{"formula": "La2PdCu4Ga3", "sg": "P-4m2", "xc": "r²SCAN", "colour CIELAB (L*)": 80, "colour CIELAB (a*)": 5, "colour CIELAB (b*)": 6, "colour CIELAB (C*)": 8}
{"formula": "AlV7", "sg": "R-3m", "case": "Ge at the Al position (Ge(Al)), 1 in 4", "xc": "r²SCAN", "lattice constant a [Å]": 8.494, "lattice constant c [Å]": 10.35, "mean distance from the doped site to its 14 nearest neighbours [Å]": 2.795, "change in volume per atom [%]": -0.259}
{"formula": "PuKF6", "sg": "P-31c", "xc": "r2SCAN+U", "site moments (Pu) [μB]": 2.68}
{"formula": "ZnLiAgGeTe4", "sg": "I-4", "xc": "PET-OMAD-S (machine-learned potential)", "elastic constant C44 [GPa]": 19.68, "Poisson's ratio (Hill average)": 0.315, "longitudinal speed of sound in a polycrystal [km/s]": 3.277, "transverse speed of sound in a polycrystal [km/s]": 1.702, "elastic Debye temperature [K]": 184.3}
{"formula": "tetragonal Th2N2Te(103) with a cubic PbS(110) overlayer", "xc": "r2SCAN+rVV10", "work of separation [J/m²]": 0.85, "shortest distance across [Å]": 2.33, "interface dipole [eV]": 0.16}
{"formula": "OsCd2Na2O6", "sg": "C2/m", "xc": "r²SCAN", "formation energy [eV/atom]": -1.35}
{"formula": "Zn0.5Mg0.5V2O6", "sg": "C2/m", "case": "random substitutional alloy", "xc": "HSE06", "gaps to the conduction edge at other points (zone-boundary point k = (0.5, 0.5, 0)) [eV]": 4.00, "gaps to the conduction edge at other points (near k = (0.47, 0.36, 0.34)) [eV]": 4.01, "gaps to the conduction edge at other points (zone-boundary point k = (0, 0, 0.5)) [eV]": 4.10, "gaps to the conduction edge at other points (near k = (0.83, 0, −0.24)) [eV]": 4.32}
{"formula": "LaAg3Al2", "sg": "Cmcm", "xc": "r²SCAN", "mean Bader basin volume (La) [Å³]": 24.9, "mean Bader basin volume (Ag) [Å³]": 25.3, "mean Bader basin volume (Al) [Å³]": 11.7}